Calculated properties

According to PBE, TbS (Fm-3m) (remark: 4f moments left out) has a total magnetic moment per atom of 0.00 Bohr magnetons per atom.

At the r2SCAN level, orthorhombic PbTcO3 (Imma, orthorhombic) shows a total magnetic moment per atom of 0.00 Bohr magnetons per atom.

According to r2SCAN, tetragonal PtRh2O4 (I41/amd, tetragonal) has a total magnetic moment per atom of 0.00 Bohr magnetons per atom.

At the r2SCAN level, NaAlSi2S6 (Cc) shows a total magnetic moment per atom of 0.00 Bohr magnetons per atom.

At the r2SCAN level, hexagonal CaCu2Ga (P63/mmc, hexagonal) shows a total magnetic moment per atom of 0.00 Bohr magnetons per atom.

According to PBEsol, tetragonal YNb4TcOs4 (P4/mmm, tetragonal) has a total magnetic moment per atom of 0.00 Bohr magnetons per atom.

According to r2SCAN, ZrNiPt2 (I4/mmm) has a total magnetic moment per atom of 0.00 Bohr magnetons per atom.

At the r2SCAN+rVV10 level, cubic Na3Al3Sb4 (I-43d, cubic) shows a total magnetic moment per atom of 0.00 Bohr magnetons per atom.

At the r2SCAN level, Na2Ta4W5H11 (I4mm) shows a total magnetic moment per atom of 0.00 Bohr magnetons per atom.

At the r2SCAN level, trigonal HfHgB (P-3m1, trigonal) shows a total magnetic moment per atom of 0.00 Bohr magnetons per atom.

At the r2SCAN+rVV10 level, orthorhombic HgZn2S3 (Imm2, orthorhombic) shows a total magnetic moment per atom of 0.00 Bohr magnetons per atom.

According to r2SCAN, monoclinic Na3Fe2O6 (C2, monoclinic) (remark: the magnetic order is undecided) has a total magnetic moment per atom of 0.09 Bohr magnetons per atom.